[r2SCAN+rVV10] La2CdCl8 [#12]: density of states effective mass of holes = 9.9 m0, valence band effective density of states Nv at room temperature = 7.8e+20 per cm³, VB1–VB2 splitting = 0.15 eV
[r2SCAN+rVV10] BiTeSe [#12]: density of states effective mass of holes = 0.59 m0, valence band effective density of states Nv at room temperature = 1.1e+19 per cm³, VB1–VB2 splitting = 0.22 eV
[r2SCAN+rVV10] Rh2Te2BrCl [#8]: density of states effective mass of holes = 2.0 m0, valence band effective density of states Nv at room temperature = 7.2e+19 per cm³, VB1–VB2 splitting = 0.46 eV
[r2SCAN+rVV10] Cu3(TeO3)2I2 [#12]: density of states effective mass of holes = 4.7 m0, valence band effective density of states Nv at room temperature = 2.6e+20 per cm³, splitting between the top valence band and the next same-spin band = 0.01 eV
[r2SCAN+rVV10] Pd(NO3)2 [#14]: density of states effective mass of holes = 8.6 m0, valence band effective density of states Nv at room temperature = 6.4e+20 per cm³, VB1–VB2 splitting = 0.15 eV
[DFT (r2SCAN)] Bi2InS4F [C2/m]: density of states effective mass of holes = 2.6 m0, valence band effective density of states Nv at room temperature = 1e+20 per cm³, VB1–VB2 splitting = 0.17 eV
[r2SCAN+rVV10] C12H12Eu2O16 [#2]: density of states effective mass of holes = 9.7 m0, valence band effective density of states Nv at room temperature = 7.6e+20 per cm³, splitting between the top valence band and the next same-spin band = 0.00 eV, depth of the opposite-spin valence-band top below the VBM = 0.09 eV
[r2SCAN+rVV10] HfTiN2Br2 [Pmm2]: density of states effective mass of holes = 1.3 m0, valence band effective density of states Nv at room temperature = 3.5e+19 per cm³, VB1–VB2 splitting = 0.38 eV
[r2SCAN+rVV10] BiSe2 [#12]: density of states effective mass of holes = 2.0 m0, valence band effective density of states Nv at room temperature = 6.9e+19 per cm³, VB1–VB2 splitting = 0.13 eV
[r2SCAN+rVV10] C22H18CuLu2N2O18 [#2]: density of states effective mass of holes = 6.6 m0, valence band effective density of states Nv at room temperature = 4.2e+20 per cm³, splitting between the top valence band and the next same-spin band = 0.71 eV, depth of the opposite-spin valence-band top below the VBM = 0.34 eV
[r2SCAN+rVV10] YInS3 [#40]: density of states effective mass of holes = 1.5 m0, valence band effective density of states Nv at room temperature = 4.6e+19 per cm³, VB1–VB2 splitting = 0.18 eV
[r2SCAN+rVV10] ZrSe2IBr [#2]: density of states effective mass of holes = 3.3 m0, valence band effective density of states Nv at room temperature = 1.5e+20 per cm³, VB1–VB2 splitting = 0.24 eV
[r2SCAN+rVV10] BiInSn2Te5 [#36]: density of states effective mass of holes = 2.6 m0, valence band effective density of states Nv at room temperature = 1e+20 per cm³, VB1–VB2 splitting = 0.00 eV
[r2SCAN+rVV10] Ho(NO3)3 [#14]: density of states effective mass of holes = 10 m0, valence band effective density of states Nv at room temperature = 8e+20 per cm³, VB1–VB2 splitting = 0.00 eV
[r2SCAN+U+rVV10] PbCo2Cl6 [C2/m]: density of states effective mass of holes = 5.5 m0, valence band effective density of states Nv at room temperature = 3.2e+20 per cm³, splitting between the top valence band and the next same-spin band = 0.01 eV
[r2SCAN+rVV10] CsGeH [P21/m]: density of states effective mass of holes = 1.3 m0, valence band effective density of states Nv at room temperature = 3.7e+19 per cm³, VB1–VB2 splitting = 0.86 eV